Simulation summary

ZrFe₅Ga₇ in #44 | DFT-r2SCAN | volume of the conventional unit cell 368.2 Å³ | number of atoms in the cell 26 | volume per atom 14.16 Å³
As₂SSe₂ in #166 | PBEsol+D3(BJ) | volume of the conventional unit cell (hexagonal axes, Z = 3) 314.9 Å³
Mg₂MnI₆ in #162 | r²SCAN+rVV10 | volume of the conventional unit cell (9 atoms) 305.9 Å³ | volume per atom 33.99 Å³
PtPdSi₂ in #26 | DFT-PBE | volume of the conventional unit cell (8 atoms) 121.6 Å³
ScS in P63/mmc | vdW-DF-C09 | volume of the conventional unit cell (Z = 2) 69.94 Å³
Ba₃SrSn₄O₁₂ in #111 | DFT-PBE | volume of the conventional unit cell 287.6 Å³ | number of formula units Z 1
Cu₆Zn₃Sn₃Se₄S₈ in #8 | DFT-r2SCAN | volume of the conventional unit cell 1001 Å³ | number of formula units Z 2
In₃GaSbAs₃ in #160 | r²SCAN+D3(BJ)-ATM | volume of the conventional unit cell (hexagonal axes) 677.9 Å³ | number of formula units Z 3